DFT results

Crystal, Space group, Method, Calculated E_gap [eV]
Sr2NiIrO6, P21/c, HSE06 hybrid DFT, 2.00